Computed values

At the spin-polarised G₀W₀@r²SCAN (with r²SCAN+U's spin-orbit coupling added) level, wolframite WNiO4 (start: r²SCAN) shows a G0W0 quasiparticle band gap including spin-orbit coupling (r2SCAN starting point) of 3.44 eV, a conduction band edge spin splitting (r2SCAN+G0W0 with SOC) of 0.00 eV and an energy of the lowest unoccupied d level above the conduction band minimum (G0W0 on r2SCAN, with SOC) of 0.00 eV.